First-principles data

formula, symmetry, method, result
AgNi(SO₄)₂, C2/m, HSE, theoretical least direct gap 1.49 eV
ScIr₂B₂, I4/mmm, r²SCAN, resistivity times mean free path along worst axis 15.0 ×10⁻¹⁶ Ω m²
In₃Al₂NAs₄, Imm2, SevenNet-l3i5 (machine-learned potential), bulk modulus 57 GPa
cubic ScPdSb(100) on top of cubic MgSe₂(100), -, r²SCAN+rVV10, work of separation 1.35 J/m²; shortest distance across 2.70 Å; interface dipole -0.16 eV